An isolated sheet of Mo2S6W (Cm, no. 8) (1 layer) was studied in PBE+D3(BJ), where its energy of cleavage equals 0.5 J m-2.